DFT results

r²SCAN+U run on FeO(OH) (I4_1md) finished: unit-cell volume = 319.0 Å³, number of atoms in the cell = 32
PBE+D3(BJ) run on S (C2) (remark: doubtful) finished: cell volume = 143.0 Å³, number of atoms in the cell = 6
DFT-PBEsol run on ordered SnSe0.75S0.25 (Cm) finished: unit-cell volume = 494.8 Å³, number of atoms in the cell = 16
PET-OMat-S (machine-learned potential) run on TiWO5 (Pmn2_1) finished: cell volume V (14 atoms) = 190.0 Å³
DFT (r2SCAN) run on SrSnP (P4/nmm) finished: conventional cell volume (6 atoms) = 172.3 Å³
PBE+D3(BJ) run on SrAl4 (I4/mmm) finished: cell volume V (10 atoms) = 215.8 Å³
MACE-MPA-0 (machine-learned potential) run on TiZr2N (Immm) finished: unit-cell volume = 137.3 Å³, number of formula units Z = 2, volume per atom = 17.17 Å³
r²SCAN+rVV10 run on Tm10In3Sb3 (P-62m) finished: unit cell volume = 422.9 Å³, number of formula units Z = 1, volume per atom = 26.43 Å³
DFT (r2SCAN) run on Li2AgAuHfS4 (I222) finished: cell volume (18 atoms) = 395.4 Å³
DFT-PBEsol run on Ti4CuNi (P4/mmm) finished: unit-cell volume (6 atoms) = 86.96 Å³, volume per atom = 14.49 Å³
DFT (LDA) run on Ga4Sn2TeS (I-4) finished: unit cell volume (16 atoms) = 418.1 Å³
PET-OMat-S+D3(BJ) (machine-learned potential) run on ordered GaP0.5As0.5 (Cm) finished: unit cell volume = 344.0 Å³, number of atoms in the cell = 16
DFT (LDA) run on Cd5OSe4 (I-4m2) finished: volume of the conventional unit cell (20 atoms) = 491.0 Å³
rVV10 run on C6H10N2O4 (Ibam) finished: unit-cell volume (88 atoms) = 702.6 Å³
MACE-MPA-0 (machine-learned potential) run on Zn2In2O5 (P63/mmc) finished: unit cell volume (18 atoms) = 243.3 Å³
DFT (r2SCAN) run on ordered PbGe3.5Si0.5 (Cm) finished: unit cell volume = 515.0 Å³, number of atoms in the cell = 20
DFT (r2SCAN) run on BaCa4Si2N6 (C2/c) finished: volume of the conventional unit cell (Z = 4) = 788.3 Å³, volume per atom = 15.16 Å³
DFT (r2SCAN) run on Ti3Ta2Nb3C4 (P3m1) finished: cell volume V (Z = 1) = 163.7 Å³
HSE03 run on RuAgGaAl (F-43m) finished: cell volume V = 233.1 Å³, number of atoms in the cell = 16
DFT (r2SCAN) run on CrFe6Al5 (Cmmm) finished: volume of the unit cell (Z = 2) = 299.0 Å³
DFT-PBEsol run on SrMgAgAl2 (Imm2) finished: conventional cell volume (Z = 2) = 228.2 Å³
DFT (r2SCAN) run on Ba2AgCuAl6 (R-3m) finished: unit cell volume (hexagonal axes) = 708.6 Å³, number of formula units Z = 3
vdW-DF run on AgSn2 (Fm-3m) finished: unit cell volume = 343.6 Å³, number of formula units Z = 4
HSEsol run on Au2Ca2BiSb (P-4m2) finished: unit-cell volume (6 atoms) = 154.5 Å³
PET-OMAD-S (machine-learned potential) run on MgZnSe2 (R3m) finished: cell volume V (hexagonal axes) = 290.7 Å³, number of formula units Z = 3, volume per atom = 24.22 Å³
DFT (LDA) run on antiperovskite La3AlC finished: unit cell volume (5 atoms) = 132.0 Å³
DFT (r2SCAN) run on Sc2Al (I4/mmm) finished: unit cell volume = 127.5 Å³, number of atoms in the cell = 6
rVV10 run on ZrPt2Se4Te2 (Cm) finished: unit cell volume = 453.3 Å³, number of formula units Z = 2
DFT (LDA) run on Ta4RhIn (I422) finished: volume of the conventional unit cell = 208.6 Å³, number of atoms in the cell = 12, volume per atom = 17.38 Å³
DFT (r2SCAN) run on Ba2SrSnO (P4/mmm) finished: unit-cell volume (Z = 1) = 155.1 Å³, volume per atom = 31.02 Å³
rev-vdW-DF2 run on SnPtSe4 (C2/m) finished: volume of the conventional unit cell (Z = 2) = 286.2 Å³, volume per atom = 23.85 Å³
r²SCAN+rVV10 run on In2Sn2O5 (P2/c) finished: unit cell volume (Z = 2) = 282.2 Å³, volume per atom = 15.68 Å³